| Formula | Symmetry | Method | Result |
|---|---|---|---|
| La2Zn | P4/mmm | DFT (r2SCAN) | nearest neighbours (La–Zn) 3.22 Å; nearest neighbours (La–La) 3.65 Å |
| trigonal NbNaKBr6 | P-31c | r²SCAN+rVV10 | nearest neighbours (Nb–Br) 2.58 Å; nearest neighbours (Na–Br) 2.91 Å; nearest neighbours (K–Br) 3.21 Å |
| tetragonal La8Ge5Sb | I-4 | DFT (r2SCAN) | nearest neighbours (La–Ge) 3.07 Å; nearest neighbours (La–Sb) 3.21 Å |
| triclinic NpHg2O4 | P-1 | r²SCAN+rVV10 | nearest neighbours (Np–O) 1.99 Å; nearest neighbours (Hg–O) 2.14 Å |
| monoclinic CuBaP2 | P2/m | DFT (r2SCAN) | nearest neighbours (P–P) 2.10 Å; nearest neighbours (Cu–P) 2.22 Å; nearest neighbours (Ba–Cu) 3.07 Å; nearest neighbours (Ba–P) 3.33 Å |
| orthorhombic Cu3NaF6 | Cmmm | DFT (r2SCAN) | nearest neighbours (Cu–F) 1.90 Å; nearest neighbours (Na–F) 2.41 Å |
| orthorhombic ZnCa3 | Pnma | DFT (r2SCAN) | nearest neighbours (Ca–Zn) 3.05 Å |
| monoclinic Ag2TeS3 | Cc | DFT (r2SCAN) | nearest neighbours (Te–S) 2.36 Å; nearest neighbours (Ag–S) 2.51 Å |
| monoclinic Ag7Te3S | Cm | DFT (r2SCAN) | nearest neighbours (Ag–S) 2.59 Å; nearest neighbours (Ag–Te) 2.76 Å |
| Y2Pd3AgAl4 | P-4m2 | DFT (r2SCAN) | nearest neighbours (Pd–Al) 2.44 Å; nearest neighbours (Ag–Al) 2.55 Å; nearest neighbours (Y–Pd) 3.20 Å |
| tetragonal Rh9Ru2Fe | P4/mmm | DFT (r2SCAN) | nearest neighbours (Ru–Rh) 2.65 Å; nearest neighbours (Rh–Rh) 2.67 Å; nearest neighbours (Fe–Rh) 2.68 Å |
| orthorhombic Pt5Hf | Cmmm | DFT (r2SCAN) | nearest neighbours (Hf–Pt) 2.77 Å; nearest neighbours (Pt–Pt) 2.79 Å |
| hexagonal Zn4Fe3 | P6_3/m | DFT (r2SCAN) | nearest neighbours (Fe–Fe) 2.45 Å; nearest neighbours (Zn–Zn) 2.61 Å |
| orthorhombic PuSr2RbO5 | Immm | r²SCAN+U | nearest neighbours (Pu–O) 2.13 Å; nearest neighbours (Sr–O) 2.42 Å; nearest neighbours (Rb–O) 3.17 Å |
| cubic Tc7U4Si6 | Im-3m | DFT (r2SCAN) | nearest neighbours (Tc–Si) 2.56 Å; nearest neighbours (U–Tc) 2.90 Å |
| tetragonal AuPd9V2 | P4/mmm | DFT (r2SCAN) | nearest neighbours (V–Pd) 2.65 Å; nearest neighbours (Pd–Pd) 2.72 Å; nearest neighbours (Pd–Au) 2.75 Å |
| triclinic PdCuSe2 | P-1 | DFT (r2SCAN) | nearest neighbours (Cu–Se) 2.36 Å; nearest neighbours (Pd–Se) 2.45 Å |
| monoclinic AgPSe3F6 | C2/m | r²SCAN+rVV10 | nearest neighbours (P–F) 1.60 Å; nearest neighbours (Se–Se) 2.35 Å; nearest neighbours (Ag–Se) 2.61 Å |
| hexagonal Pt3La7 | P6_3mc | DFT (r2SCAN) | nearest neighbours (La–Pt) 2.95 Å |
| tetragonal HgCu2SiS4 | I-42m | DFT (r2SCAN) | nearest neighbours (Si–S) 2.15 Å; nearest neighbours (Cu–S) 2.30 Å; nearest neighbours (Hg–S) 2.57 Å |
| trigonal Ag2CaSe2 | P-3m1 | DFT (r2SCAN) | nearest neighbours (Ag–Se) 2.75 Å; nearest neighbours (Ca–Se) 2.97 Å |
| tetragonal Rh2ScSb | P4/mmm | DFT (r2SCAN) | nearest neighbours (Rh–Sb) 2.81 Å; nearest neighbours (Sc–Rh) 2.81 Å |
| CaYCuZn | F-43m | DFT (r2SCAN) | nearest neighbours (Ca–Cu) 3.06 Å; nearest neighbours (Ca–Zn) 3.06 Å; nearest neighbours (Y–Cu) 3.06 Å |
| Mo4SnGeC2 | P-6m2 | DFT (r2SCAN) | nearest neighbours (Mo–C) 2.10 Å; nearest neighbours (Mo–Ge) 2.65 Å; nearest neighbours (Mo–Sn) 2.95 Å |
| triclinic Al4Au6Ba | P1 | DFT (r2SCAN) | nearest neighbours (Au–Al) 2.48 Å; nearest neighbours (Ba–Au) 3.41 Å |
| rhombohedral Al3Ho | R-3m | DFT (r2SCAN) | nearest neighbours (Al–Al) 2.71 Å; nearest neighbours (Ho–Al) 2.95 Å |
| rhombohedral RbBS2 | R-3c | r²SCAN+rVV10 | nearest neighbours (B–S) 1.77 Å; nearest neighbours (Rb–S) 3.31 Å |
| rhombohedral V2Eu2SrO8 | R-3m | DFT (r2SCAN) | nearest neighbours (V–O) 1.70 Å; nearest neighbours (Eu–O) 2.37 Å; nearest neighbours (Sr–O) 2.60 Å |
| hexagonal RuY6Sb2 | P-62m | r²SCAN+rVV10 | nearest neighbours (Y–Ru) 2.85 Å; nearest neighbours (Y–Sb) 3.21 Å |
| monoclinic Na3K2CsCl6 | C2/m | r²SCAN+rVV10 | nearest neighbours (Na–Cl) 2.76 Å; nearest neighbours (K–Cl) 3.10 Å; nearest neighbours (Cs–Cl) 3.27 Å |
| orthorhombic IrNi6Fe5 | Immm | DFT (r2SCAN) | nearest neighbours (Fe–Ni) 2.49 Å; nearest neighbours (Fe–Fe) 2.51 Å; nearest neighbours (Fe–Ir) 2.54 Å |
| AgNiCo3O8 | C2/m | r²SCAN+U | nearest neighbours (Co–O) 1.87 Å; nearest neighbours (Ni–O) 1.87 Å; nearest neighbours (Ag–O) 2.18 Å |